Computed values

We ran SOGGA on Ir7In in Fm-3m, cubic and found that its conventional cell volume is 462.5 Å³, its number of formula units Z is 4 and its volume per atom is 14.45 Å³.

We ran rVV10 on V4Se4BrCl3 in Cm and found that its conventional cell volume is 536.6 Å³ and its number of atoms in the cell is 24.

When Hf4AuGa in I422, tetragonal is calculated with PET-MAD-S 1.6 (machine-learned potential), the conventional cell volume is 240.8 Å³ and the number of atoms in the cell is 12.

We ran r2SCAN+U on AgFe2Mo3O12 in P-1, triclinic and found that its conventional cell volume (36 atoms) is 513.7 Å³.

We ran DFT-r2SCAN on Bi2ZnRhO6 in R3, rhombohedral and found that its conventional cell volume (hexagonal axes) is 377.7 Å³ and its number of atoms in the cell is 30.

We ran PET-OMat-S (machine-learned potential) on In7PAs4Sb2 in R3m, rhombohedral and found that its conventional cell volume (hexagonal axes) is 1305 Å³, its number of atoms in the cell is 42 and its volume per atom is 31.08 Å³.

We ran r2SCAN+D3(BJ) on Rh3Al2In in P4/mmm and found that its conventional cell volume (Z = 1) is 84.61 Å³.

When BeZn3S4 in R3m, rhombohedral is calculated with SevenNet-0+D3(BJ) (machine-learned potential), the conventional cell volume (hexagonal axes) is 435.0 Å³ and the number of atoms in the cell is 24.

We ran DFT-PBEsol on half-Heusler YNiBi in F-43m, cubic and found that its conventional cell volume is 260.9 Å³ and its number of atoms in the cell is 12.

When Rh2Bi in Fm-3m, cubic is calculated with rSCAN, the conventional cell volume (12 atoms) is 236.0 Å³.

When Ir3CuN in Pm-3m, cubic is calculated with DFT-HSE06, the conventional cell volume (Z = 1) is 63.96 Å³.

When Ca3SiO5 in I4/mcm, tetragonal is calculated with SevenNet-0 (machine-learned potential), the conventional cell volume is 454.8 Å³ and the number of formula units Z is 4.